Simulation summary

Q: What does r2SCAN give for Hf0.6Ti0.27La0.13O1.935 glass (remark: a learned potential made the glass)?
A: The static relative permittivity is 21.839.

Task: estimate the r2SCAN result for Al0.87Si0.13O1.565 glass (remark: a learned potential made the glass).
Answer: static relative permittivity 7.786